V5In (Cmmm)
functional: HISS+SOC
conventional cell volume: 170.0 Å³
number of atoms in the cell: 12

Cr2AsSb (Pmn21)
functional: PET-OMat-S (machine-learned potential)
conventional cell volume (8 atoms): 146.9 Å³
volume per atom: 18.36 Å³

TiNb2GaC3 (R3m)
functional: MACE-MPA-0 (machine-learned potential)
conventional cell volume (hexagonal axes, Z = 3): 256.8 Å³

CoCu4Al5 (C2/m)
functional: SevenNet-0 (machine-learned potential)
conventional cell volume (Z = 2): 273.1 Å³

PbCr2TeO8 (Cmmm)
functional: r²SCAN+U
conventional cell volume (24 atoms): 270.2 Å³

CsCl-type cobalt monosilicide
functional: DFT (LDA)
conventional cell volume (2 atoms): 20.45 Å³
volume per atom: 10.22 Å³

Co2NiSi6 (I4/mmm)
functional: DFT (PBE)
conventional cell volume: 232.6 Å³
number of atoms in the cell: 18

Sc2W3O12 (Pbcn)
functional: DFT (r2SCAN)
conventional cell volume: 1250 Å³
number of atoms in the cell: 68

Cs3AcU2Se6 (C2/m)
functional: r²SCAN+rVV10
conventional cell volume (24 atoms): 852.5 Å³

Cd3Zn2SeS4 (Cm)
functional: DFT (PBEsol)
conventional cell volume (20 atoms): 462.3 Å³

HgInI (F-43m)
functional: SevenNet-l3i5 (machine-learned potential)
conventional cell volume (Z = 4): 540.8 Å³
volume per atom: 45.06 Å³

Al3PAsSb (P3m1)
functional: LAK
conventional cell volume: 148.9 Å³
number of formula units Z: 1

TaMo4 (I4/mmm)
functional: DFT (r2SCAN)
conventional cell volume (Z = 2): 160.7 Å³

Ni2TiAl (Fm-3m)
functional: DFT (LDA)
conventional cell volume (16 atoms): 191.8 Å³

YAl3N4 (C2/m)
functional: DFT (PBEsol)
conventional cell volume (32 atoms): 378.5 Å³

ordered Hf0.5Zr0.5O2 (Pc)
functional: DFT (PBE)
conventional cell volume (12 atoms): 137.2 Å³

NaSn2P2 (R-3m)
functional: DFT (r2SCAN)
conventional cell volume (hexagonal axes): 360.9 Å³
number of formula units Z: 3

LiBaAs (P-6m2)
functional: PET-MAD-S 1.6 (machine-learned potential)
conventional cell volume (Z = 1): 81.79 Å³

rock-salt TiN (Fm-3m)
functional: MACE-MPA-0 (a learned potential that was trained on PBE), at its own relaxed structure and not DFT's
conventional cell volume (8 atoms): 76.24 Å³

Fe2Pt (P-3m1)
functional: DFT (r2SCAN)
conventional cell volume (Z = 2): 80.61 Å³

WCo5 (Cmmm)
functional: DFT (r2SCAN)
conventional cell volume: 135.5 Å³
number of formula units Z: 2
volume per atom: 11.29 Å³

CaY3Al2 (Pmma)
functional: DFT (r2SCAN)
conventional cell volume (12 atoms): 324.4 Å³

4H-germanium (P6_3/mmc)
functional: DFT (r2SCAN)
conventional cell volume: 182.4 Å³
number of atoms in the cell: 8

potassium tetrafluorogallate (KGaF4) (I-4m2)
functional: DFT (r2SCAN)
conventional cell volume: 187.2 Å³
number of formula units Z: 2

lithium selenogallate (LiGaSe2) (I-42d)
functional: DFT (PBEsol)
conventional cell volume: 368.7 Å³
number of formula units Z: 4
volume per atom: 23.04 Å³

LuPaO4 (R-3m)
functional: DFT (r2SCAN)
conventional cell volume (hexagonal axes): 228.1 Å³
number of atoms in the cell: 18

Na2InGaSe4 (Amm2)
functional: DFT (r2SCAN)
conventional cell volume: 455.7 Å³
number of formula units Z: 2

RbFe2S3 (Cmcm)
functional: r²SCAN+rVV10
conventional cell volume (24 atoms): 554.2 Å³

Zr4Cu3Ge8 (P-42m)
functional: DFT (r2SCAN)
conventional cell volume: 259.8 Å³
number of formula units Z: 1
volume per atom: 17.32 Å³

Li10Zn4O9 (P42/nmc)
functional: DFT (r2SCAN)
conventional cell volume: 431.9 Å³
number of atoms in the cell: 46

GaSi3Se (R3m)
functional: HSE06+D3
conventional cell volume (hexagonal axes): 641.1 Å³
number of atoms in the cell: 30
volume per atom: 21.37 Å³

GeSiC (Cm)
functional: DFT (r2SCAN)
conventional cell volume: 170.4 Å³
number of atoms in the cell: 12